Simulation summary

AgIn2Ge2 in I41/amd; WC; unit cell volume 455.2 Å³; number of formula units Z 4
PtNi3Si4 in Pm; DFT (r2SCAN); volume of the unit cell 101.9 Å³; number of atoms in the cell 8
ZnHg3STe3 in R3m, no. 160; DFT (LDA); unit-cell volume (hexagonal axes) 713.0 Å³; number of formula units Z 3
Ti33AlN36 in P4mm, no. 99; DFT (r2SCAN); unit cell volume 696.5 Å³; number of formula units Z 1
CaNa2C4 in P-4m2, no. 115; DFT (r2SCAN); unit cell volume 170.6 Å³; number of atoms in the cell 7
Ta3Cu2 in P-3m1, no. 164; DFT (PBEsol); unit cell volume 81.49 Å³; number of atoms in the cell 5
TmCuGe in P63/mmc; DFT (r2SCAN); volume of the conventional unit cell 109.5 Å³; number of atoms in the cell 6
FeMgSc2 in I4/mmm, no. 139; DFT (r2SCAN); conventional cell volume (8 atoms) 158.8 Å³